compound & case & method & remark & association energy (Cd_Ga[−1] + V_Ga[0] + h⁺ -> (Cd_Ga-V_Ga)[0], energy cost of separating the pair) [eV] \\
\hline
3C-gallium(III) phosphide & substitutional Cd impurity at the Ga site paired with a Ga-site vacancy (Cd_Ga–V_Ga) & HSE06 & Cd_Ga–v_Ga(0) can rearrange into a lower defect; the host may rearrange around Cd_Ga–v_Ga(0); Cd_Ga–v_Ga can rearrange into a lower defect; v_Ga can rearrange into a lower defect & 1.88 \\